First-principles data

Crystal & Space group & Functional & Result \\
\hline
Ni$_2$TiSb & Fm$\bar{3}$m & DFT-PBEsol & volume of the unit cell 221.2 Å³; number of atoms in the cell 16 \\
h-ScFeO$_3$ & - & r²SCAN+U & unit cell volume (Z = 6) 333.9 Å³ \\
MoN & P2$_1$/c & DFT-r2SCAN & unit-cell volume (Z = 8) 161.4 Å³ \\
Pb$_3$P$_2$O$_8$ & C2/m & r²SCAN+rVV10 & volume of the unit cell 345.9 Å³; number of atoms in the cell 26 \\
Sn$_2$HfSiO$_8$ & P$\bar{1}$ & DFT-PBE & cell volume (Z = 1) 125.8 Å³; volume per atom 10.48 Å³ \\
ScLuYLaO$_6$ & R3 & DFT-PBEsol & unit-cell volume (hexagonal axes, 30 atoms) 467.3 Å³ \\
BaCuPSe4 & I-4 & DFT-HSE06 & cell volume V (Z = 2) 426.9 Å³ \\
KTl2Ag3S3 & R-3c & r²SCAN+rVV10 & conventional cell volume (hexagonal axes, Z = 6) 1285 Å³ \\